[PET-OMAD-S (machine-learned potential)] rhombohedral zinc germanium nitride (ZnGeN2) (space group R3m): formation energy per atom = -0.2 eV atom⁻¹
[r2SCAN+SOC] Ti4PAsBiSb (space group P2/m) (remark: doubtful: it includes the strain energy of another functional's geometry): formation energy per atom = -0.8 eV atom⁻¹
[r²SCAN] SrTiPd6 (space group P4/mmm): formation energy per atom = -0.5 eV atom⁻¹
[r²SCAN] orthorhombic Al2O12P3Tl3 (space group Pnma): formation energy per atom = -2.4 eV atom⁻¹
[LDA] trigonal Ga2Pd2Sc (space group P-3m1): formation energy per atom = -0.8 eV atom⁻¹
[r²SCAN] trigonal Ba3CaO9Re2 (space group P-3m1): formation energy per atom = -2.6 eV atom⁻¹
[r2SCAN+rVV10] monoclinic Ag3Br5Cs2 (space group C2/m): formation energy per atom = -1.1 eV atom⁻¹
[r²SCAN] CaCoC (space group P42/mmc): formation energy per atom = 0.1 eV atom⁻¹
[r²SCAN] hexagonal Ge3Nb7 (space group P63/mmc): formation energy per atom = -0.2 eV atom⁻¹
[r2SCAN+U+rVV10] monoclinic Cl8Fe2Ti (space group C2/m): formation energy per atom = -1.3 eV atom⁻¹
[GGA-PBEsol] orthorhombic CoMnSn (space group Cmcm): formation energy per atom = 0.0 eV atom⁻¹
[PET-MAD-S 1.6 (machine-learned potential)] tetragonal CuMg4Zn (space group I422): formation energy per atom = -0.1 eV atom⁻¹
[r²SCAN] hexagonal Al5BaInSr4 (space group P-6m2): formation energy per atom = -0.3 eV atom⁻¹
[vdW-DF2] rhombohedral Si3Sn4 (space group R3m) (remark: doubtful: it includes the strain energy of another functional's geometry): formation energy per atom = 0.2 eV atom⁻¹
[r²SCAN] Sc4Cu2AuAl (space group R-3m): formation energy per atom = -0.5 eV atom⁻¹
[rev-vdW-DF2] WTe3Se8 (space group R-3m): formation energy per atom = 0.0 eV atom⁻¹
[r²SCAN] CaCuScSeS2 (space group Cmcm): formation energy per atom = -1.7 eV atom⁻¹
[r²SCAN] BaCa2Mg2 (space group P4/mbm): formation energy per atom = 0.0 eV atom⁻¹
[HSE06] orthorhombic BiCaMgPSr (space group Cmc21): formation energy per atom = -1.0 eV atom⁻¹
[r²SCAN] trigonal In2Sn7 (space group P-31m): formation energy per atom = 0.2 eV atom⁻¹
[r²SCAN] rhombohedral GdILi2O6 (space group R-3): formation energy per atom = -1.9 eV atom⁻¹
[r2SCAN+U+rVV10] monoclinic F4SnV (space group P21/c): formation energy per atom = -2.7 eV atom⁻¹
[optB88-vdW] GeGa2S4 (space group I-4m2) (remark: doubtful: it includes the strain energy of another functional's geometry): formation energy per atom = -0.5 eV atom⁻¹
[MACE-MPA-0 (machine-learned potential)] tetragonal PdRuSi2 (space group P4mm): formation energy per atom = -0.5 eV atom⁻¹